Computed values

Task: estimate the DFT (r2SCAN) result for Cd1 La2 Pd3(0 0 1) surface (Pnma).
Answer: surface energy 0.99 J/m^2

Task: estimate the DFT (r2SCAN) result for AuCu3-type LuGa3(2 1 1) surface.
Answer: surface energy 0.90 J/m^2

Task: estimate the DFT (r2SCAN) result for Cu2 K1 P1 S4(0 0 1) surface (Pbcm) (remark: may be polar).
Answer: surface energy 0.49 J/m^2

Task: estimate the DFT (r2SCAN) result for Cu2 Ti1 V1(0 0 1) surface (P4/nmm).
Answer: surface energy 1.76 J/m^2

Q: What does DFT (r2SCAN) give for the (0001) surface of HfNb2C3 (P-3m1) (ending in half a plane of Hf over C)?
A: The surface energy is 3.91 J/m^2.

Q: What does DFT (r2SCAN) give for Ni2 Y1(2 1 0) surface (Fd-3m) (no spin)?
A: The surface energy is 1.68 J/m^2.

Task: estimate the r2SCAN+rVV10 result for the (20-1) surface of TiV5C3 (C2/m).
Answer: surface energy 3.29 J/m^2

Q: What does DFT (r2SCAN) give for Gd2 O7 Si2(0 0 1) surface (P-1)?
A: The surface energy is 0.90 J/m^2.

Task: estimate the DFT (r2SCAN) result for M-type LuTaO4(1 1 0) surface (top layer LuO, then O).
Answer: surface energy 1.24 J/m^2

Q: What does DFT (r2SCAN) give for Mo1 N9(1 1 0) surface (I4/m)?
A: The surface energy is 0.02 J/m^2.

Q: What does DFT (LDA) give for As1 In5 N1 P3(0 1 0) surface (Cm) (8.1 Å film) (remark: doubtful: it includes the strain energy of another functional's geometry)?
A: The surface energy is 0.72 J/m^2.

Task: estimate the r2SCAN+rVV10 result for the (201) surface of SbTe4 (P21/m).
Answer: surface energy 0.30 J/m^2